DFT results

crystal; symmetry; system; functional; remark; result; experiment
hexagonal LuFeO3; No. 185; -; r2SCAN+U; -; "hole mass (in the ab plane) 5.2 m_e; hole mass (along c) 2.0 m_e"; -
monoclinic Ca4IrIn; No. 15; -; DFT-r2SCAN; -; "colour CIELAB (L*) 78; colour CIELAB (a*) 2; colour CIELAB (b*) 11; colour CIELAB (C*) 11"; -
rhombohedral CaAu4Ga2Al; No. 166; -; DFT-r2SCAN; -; "states at the Fermi level per eV per atom of its element (Ca 3d) 0.31; states at the Fermi level per eV per atom of its element (Au 5d) 0.075; states at the Fermi level per eV per atom of its element (Ga 4s) 0.079; states at the Fermi level per eV per atom of its element (Ga 4p) 0.34; states at the Fermi level per eV per atom of its element (Al 3p) 0.31"; -
rhombohedral Co4As3PSeS3; No. 146; -; PBE0-1/3; -; "elastic constant C44 143.4 GPa; highest zone-centre vibration of the computed cell 441.1 cm⁻¹; energy of mixing from Co4P4SeS3 and Co4As4SeS3 in the R3 structure -1.106 meV/atom; Poisson's ratio (Hill average) 0.148; longitudinal speed of sound in a polycrystal 6.954 km/s; transverse speed of sound in a polycrystal 4.469 km/s"; -
Cd0.125Zn0.875GeAs2; No. 122; chemically disordered alloy; DFT-HSE06; -; calculated band gap 1.01 eV; -
HfPt3; Pm-3m; on the lattice of CrPt3; DFT-PBEsol; -; "density of states within about 0.2 eV of the Fermi level 0.071 states/eV per atom; shear modulus (Hill average) 176.3 GPa; Young's modulus (Hill average) 461.5 GPa; elastic constant C11 576.7 GPa; elastic constant C12 314.0 GPa; elastic constant C44 214.8 GPa"; -
wurtz-stannite Cu2CdSiS4; -; -; DFT (LDA); -; calculated smallest direct gap 0.966 eV; band gap 2.45 eV (orthorhombic)
monoclinic TiTaS4; No. 12; -; r2SCAN+rVV10; -; "elastic constant (C11) 47.0 GPa; elastic constant (C12) 18.6 GPa; elastic constant (C13) 30.7 GPa; elastic constant (C22) 176 GPa; elastic constant (C23) 24.8 GPa; elastic constant (C33) 132 GPa"; -
cubic Sr4P2Te; No. 227; positive charge carriers (holes); r2SCAN+SOC; -; "Seebeck coefficient at 900 K (doping 1e+18 per cm³) 806 μV/K; Seebeck coefficient at 900 K (doping 1e+19 per cm³) 609 μV/K; Seebeck coefficient at 900 K (doping 1e+20 per cm³) 410 μV/K; Seebeck coefficient at 900 K (doping 1e+21 per cm³) 213 μV/K"; -
hexagonal InGaO3; No. 194; Sn incorporated on the In sublattice, in the growth that favours it most; r2SCAN with HSE06 band edges; -; formation energy with Fermi level in mid gap -1.47 eV; -
monoclinic BiTe2; No. 12; freestanding sheet, 3 layers; rVV10; -; cleavage energy 0.51 J/m²; -
monoclinic K2Sc2HfS6; No. 12; -; DFT-r2SCAN; -; volume 24.7 Å³ per atom; -
triclinic C22H25NO5S; No. 1; -; r2SCAN+rVV10; -; energy of formation -0.22 eV per atom; -
C16H12N2NiO5; P-1; -; r2SCAN+rVV10; -; "field gradient Vzz (Ni) 4.91 ×10²¹ V/m²; field gradient's asymmetry (Ni) 0.47; quadrupole coupling size (Ni) 19.2 MHz; highest NQR line (Ni) 9.96 MHz"; -
orthorhombic CaAg5Sn2; No. 71; -; DFT-r2SCAN; -; "interband ε2 (0.5 eV) 47; interband ε2 (0.75 eV) 39; interband ε2 (1 eV) 26; interband ε2 (1.25 eV) 22; interband ε2 (1.5 eV) 19; interband ε2 (2 eV) 14"; -
BaCa2F8; C2/m; -; DFT-r2SCAN; -; mean electron mass 42.00 electron masses; -
Fr2LiPuI6; Fm-3m; -; r2SCAN+rVV10; -; energy of formation -1.57 eV per atom; -
tetragonal AgMg2GaS4; No. 121; Ga antisite on the Mg site; r2SCAN with HSE06 band edges; -; "unpaired electrons (charge +1) 0.00; unpaired electrons (charge 0) 1; unpaired electrons (charge -1) 0.00"; -
orthorhombic Ba8IrPdPt2; No. 65; -; DFT-r2SCAN; -; "interband ε2 (0.5 eV) 17; interband ε2 (0.75 eV) 23; interband ε2 (1 eV) 20; interband ε2 (1.25 eV) 17; interband ε2 (1.5 eV) 16; interband ε2 (2 eV) 8.2"; -
rhombohedral ordered Mg0.25Cd0.5Zn0.25S(11-20) surface; No. 160; 10.0 Å film; DFT-r2SCAN; -; surface energy 0.49 J/m²; -
monoclinic Sc2Te3; No. 11; positive charge carriers (holes); r2SCAN+SOC; The undoped crystal's own electrons and holes change the coefficient by 10 μV/K or more up to 10¹⁸ per cm³ at 300 K, up to 10¹⁹ at 600 K and up to 10²⁰ at 900 K, and the second set's often at heavier doping and lower temperature too. Those values hang on the gap, and on giving electrons and holes the same relaxation time. r2SCAN usually makes a gap too narrow. HSE06 gives these bands a gap of 0.56 eV; "highest power factor over relaxation time (300 K) 4.5 ×10¹⁰ W/(m K² s); highest power factor over relaxation time (600 K) 12 ×10¹⁰ W/(m K² s); highest power factor over relaxation time (900 K) 20 ×10¹⁰ W/(m K² s)"; -
Cr2SeSBr2; Pmm2; -; r2SCAN+rVV10; -; "energy above hull 18 meV/atom; cohesive energy 3.70 eV/atom; density 4.53 g/cm³"; -
a-S63Sb37; -; -; r2SCAN+rVV10; a learned potential made the glass; density 4.00 g/cm³; -
DyMoB4; Pbam; holes; r2SCAN+SOC; The undoped crystal's own electrons and holes change the coefficient by 10 μV/K or more up to 10¹⁸ per cm³ at 300 K, up to 10¹⁹ at 600 K and up to 10²⁰ at 900 K, and the second set's often at heavier doping and lower temperature too. Those values, of which some even have their sign reversed, hang on the gap, and on giving electrons and holes the same relaxation time. r2SCAN usually makes a gap too narrow. In the DFT code and without spin-orbit coupling, HSE06 gives these bands a gap of 0.49 eV; "Seebeck coefficient at 300 K (doping 1e+18 per cm³) 524 μV/K; Seebeck coefficient at 300 K (doping 1e+19 per cm³) 358 μV/K; Seebeck coefficient at 300 K (doping 1e+20 per cm³) 170 μV/K; Seebeck coefficient at 300 K (doping 1e+21 per cm³) 30 μV/K"; -
triclinic Ag8CrSb7S8; No. 1; -; r2SCAN+rVV10; -; volume 24.1 Å³ per atom; -
tetragonal AgZn2InTe4; No. 82; -; DFT-HSE06; -; volume 31.4 Å³ per atom; -
β-Ga2O3(100) contacted by NiBi2; -; -; DFT-r2SCAN; -; interface energy 0.82 J/m²; -
monoclinic K3Sr(CO3)(PO4); No. 11; -; DFT-r2SCAN; -; r2SCAN gap without the coupling 4.77 eV; -
monoclinic TlPdTe; No. 12; -; r2SCAN+rVV10; -; resistivity times mean free path along worst axis 81.5 ×10⁻¹⁶ Ω m²; -
monoclinic Sn2SbTe3Se; No. 5; -; DFT-r2SCAN; -; "density of states within about 0.4 eV of the Fermi level 0.344 states/eV per atom; energy of mixing from Sn2SbSe4 and Sn2SbTe4 in the Fdd2 structure 15.35 meV/atom"; -
orthorhombic RbCdAuS2; No. 54; electron transport; r2SCAN+SOC; -; "Seebeck coefficient at 300 K (doping 1e+18 per cm³) -442 μV/K; Seebeck coefficient at 300 K (doping 1e+19 per cm³) -248 μV/K; Seebeck coefficient at 300 K (doping 1e+20 per cm³) -85 μV/K"; -
Ti8Au2C3N3; P-3m1; -; DFT-r2SCAN; -; volume 11.7 Å³ per atom; -